Calculated properties

| Crystal | Space group | Method | Result |
|---|---|---|---|
| rhombohedral Fe7Al3 | R-3m | r2SCAN+rVV10 | volume of the conventional unit cell (hexagonal axes, 30 atoms) 363.3 Å³ |
| tetragonal ZrNb2Mn | P4/mmm | PBEsol | conventional cell volume 67.09 Å³; number of formula units Z 1 |
| orthorhombic NbPt2Si3 | Pmc21 | rev-vdW-DF2 | unit cell volume (Z = 2) 185.9 Å³; volume per atom 15.49 Å³ |
| monoclinic PtGaTaTe5 | Cm | r2SCAN+rVV10 | conventional cell volume (96 atoms) 2657 Å³; volume per atom 27.68 Å³ |
| hexagonal AgSn | P-6m2 | PBEsol | unit cell volume (Z = 1) 42.78 Å³ |
| orthorhombic Hf2TiCN2 | Imm2 | PBEsol | unit cell volume (12 atoms) 133.1 Å³ |
| Cr3Si-type Ta3Pt | - | r2SCAN | unit-cell volume 137.7 Å³; number of atoms in the cell 8 |
| ScNiC2 | P4/nmm | rev-vdW-DF2 | conventional cell volume (Z = 2) 81.40 Å³ |
| rhombohedral ordered ZnGa0.5Al0.5 | R3m | r2SCAN+rVV10 | volume of the conventional unit cell (hexagonal axes) 183.8 Å³; number of atoms in the cell 12 |
| BaPb3Se4 | Pm-3m | r2SCAN+rVV10 | cell volume V (8 atoms) 246.6 Å³; volume per atom 30.82 Å³ |
| orthorhombic KAuS | Pnma | r2SCAN+SOC | conventional cell volume 371.7 Å³; number of atoms in the cell 12; volume per atom 30.97 Å³ |
| trigonal IrCu2Ag | P-3 | r2SCAN | unit-cell volume 679.2 Å³; number of formula units Z 12 |
| trigonal ZrPt2S2Te4 | P3m1 | rVV10 | volume of the conventional unit cell 226.4 Å³; number of formula units Z 1; volume per atom 25.15 Å³ |
| Zr6PdIn | Pm-3 | SCAN+rVV10 | unit cell volume (Z = 1) 168.5 Å³ |
| tetragonal HfZrSi2O8 | I-4 | PBE | unit cell volume (24 atoms) 239.4 Å³ |
| HfCo5 | Cmmm | PET-OMat-S (machine-learned potential) | cell volume V (12 atoms) 146.8 Å³ |
| trigonal GeSe2 | P-3m1 | PBE+D3(BJ) | unit cell volume 66.39 Å³; number of formula units Z 1; volume per atom 22.13 Å³ |
| cubic Cs2GeF6 | Fm-3m | PBEsol | volume of the unit cell 718.4 Å³; number of atoms in the cell 36; volume per atom 19.95 Å³ |
| BiF3 | Ama2 | r2SCAN | volume of the conventional unit cell (Z = 8) 448.6 Å³ |
| monoclinic Ca3AsF3 | P21/m | SevenNet-0 (machine-learned potential) | unit cell volume (Z = 2) 309.5 Å³; volume per atom 22.11 Å³ |
| InAl2NAs2 | Immm | PBEsol | volume of the unit cell 189.2 Å³; number of atoms in the cell 12 |
| Cu3Ga4Ge | I4/mcm | r2SCAN | volume of the unit cell 486.7 Å³; number of formula units Z 4 |
| rhombohedral Cd2Zn3S2Te3 | R3m | Stillinger-Weber (force field) | unit-cell volume (hexagonal axes) 802.0 Å³; number of formula units Z 3 |
| cubic HfNiBi | F-43m | r2SCAN+rVV10 | unit-cell volume 237.0 Å³; number of atoms in the cell 12 |